Computed values

Within HSE06 hybrid DFT, Y7ScO12 [R-3, rhombohedral] is found to have a volume of 14.4 Å³/atom.